| Compound | Space group | System | Theory | Result |
|---|---|---|---|---|
| B2 TiRu | Pm-3m | Nb substituting for Ru, 25% Nb | HSE06 hybrid DFT | N(E) within ~0.4 eV of EF 0.668 states/eV per atom |
| NpIrSn | P6̄2m | gallium substitutional on tin, 16.7% Ga | r2SCAN meta-GGA | N(E) within ~0.4 eV of EF 0.866 states/eV per atom; DOS spin polarization near EF 48.45 %; net magnetic moment of the simulation cell (spin only) 20.78 μ_B; maximum local spin moment 3.587 μ_B |
| Cr₃MnGa₂ | P4mm | tin substitutional on gallium (next to 6 Cr, 4 Ga and 4 Mn), 1 in 8 | GGA-PBEsol | N(E) within ~0.4 eV of EF 0.810 states/eV per atom |
| ScPd₁₄Ag | P4/mmm | neutral palladium monovacancy (site 2 of 5), 32-atom cell | r2SCAN meta-GGA | N(E) within ~0.4 eV of EF 1.104 states/eV per atom |
| Ir10NiAg | I4/mmm | - | r2SCAN meta-GGA | N(E) within ~0.4 eV of EF 0.971 states/eV per atom; maximum phonon frequency at Γ (simulation cell) 222.4 cm-1; mixing enthalpy with respect to P4/mmm Ir₅Ni and P4/mmm Ir₅Ag 40.94 meV per atom |
| IrRhNiAl₃ | P3m1 | neutral rhodium monovacancy, 36-atom cell | DFT-LDA | N(E) within ~0.4 eV of EF 0.441 states/eV per atom |
| PdPtIn₂ | Immm | - | r2SCAN meta-GGA | N(E) within ~0.4 eV of EF 0.321 states/eV per atom |
| Ti₂WMoTe₈ | Pmm2 | neutral lithium in an interstitial position, 24-atom cell | r²SCAN-L | N(E) within ~0.4 eV of EF 0.584 states/eV per atom |